Task: estimate the PET-OMat-S (machine-learned potential) result for orthorhombic Sc5In3N8 (space group Pmm2).
Answer: unit cell volume 193.4 Å³ and number of formula units Z 1

Task: estimate the GGA-PBEsol result for rhombohedral ScBi2GaO6 (space group R3).
Answer: conventional cell volume (hexagonal axes, 30 atoms) 382.8 Å³

Task: estimate the HSE result for monoclinic InAlGa2As2Sb2 (space group Cm).
Answer: volume of the unit cell 435.0 Å³, number of formula units Z 2 and volume per atom 27.19 Å³

Task: estimate the GGA-PBE result for orthorhombic Pb4SnSeTe3S (space group Imm2).
Answer: unit-cell volume 643.1 Å³, number of formula units Z 2 and volume per atom 32.15 Å³

Task: estimate the r²SCAN+rVV10 result for rhombohedral MnSc2HfSe6 (space group R3).
Answer: volume of the conventional unit cell (hexagonal axes, 30 atoms) 717.3 Å³

Q: What does GFN1-xTB (tight binding) give for hcp Pd (space group P63/mmc)?
A: The volume of the conventional unit cell is 31.81 Å³ and the number of atoms in the cell is 2.

Q: What does optPBE-vdW give for Au2CoSn (space group F-43m)?
A: The volume of the conventional unit cell (16 atoms) is 284.3 Å³ and the volume per atom is 17.77 Å³.

Task: estimate the r²SCAN result for monoclinic Ca2FeSi2 (space group C2/m).
Answer: conventional cell volume 413.0 Å³ and number of atoms in the cell 20

Q: What does vdW-DF2 give for orthorhombic tungsten ditelluride?
A: The cell volume is 359.9 Å³ and the number of atoms in the cell is 12.

Task: estimate the LDA result for BaPdZn2 (space group R-3m).
Answer: cell volume V (hexagonal axes) 269.1 Å³ and number of formula units Z 3

Q: What does PET-OMAD-S (machine-learned potential) give for tetragonal Zr2TiAu (space group P4/mmm)?
A: The cell volume V (Z = 1) is 77.44 Å³.

Task: estimate the MACE-MPA-0 (machine-learned potential) result for monoclinic Cs3RbSn4Bi4 (space group Cm).
Answer: unit cell volume 1039 Å³, number of atoms in the cell 24 and volume per atom 43.29 Å³